- Sr2ScSbO6 [P21/c]: r2SCAN meta-GGA volume of the conventional unit cell (20 atoms) 260.6 Å³
- GaAlMn₂LaGe [P4mm]: DFT (PBEsol) cell volume V 107.2 Å³, number of formula units Z 1